* Pt2Fe (I41/amd): HSE06 net magnetic moment 4.13 μB per formula unit